Simulation summary

PBEsol gives Nb3Au4 [I4/mmm, No. 139] a conventional cell volume of 240.0 Å³ and a number of formula units Z of 2.
r2SCAN gives Y3CuTe5 [Cm, No. 8] a unit-cell volume of 1737 Å³ and a number of formula units Z of 6.
PBE gives LiBaBiTeO6 [F-43m, No. 216] a conventional cell volume of 523.0 Å³, a number of atoms in the cell of 40 and a volume per atom of 13.07 Å³.
MACE-MPA-0 (machine-learned potential) gives Zn2ScPd2 [C2/m] a volume of the conventional unit cell (Z = 2) of 163.6 Å³.
r2SCAN-L gives PbBrI [P-62m, No. 189] a conventional cell volume (Z = 3) of 294.6 Å³ and a volume per atom of 32.74 Å³.
r2SCAN gives Li8Ag32AuF39 [P4, No. 75] a unit cell volume (80 atoms) of 1049 Å³ and a volume per atom of 13.11 Å³.
PBEsol predicts that Mn3N [P-6m2, No. 187] has a volume of the conventional unit cell of 35.80 Å³ and a number of atoms in the cell of 4.
r2SCAN gives LaNiAu [C2/m, No. 12] a volume of the conventional unit cell (Z = 4) of 266.0 Å³.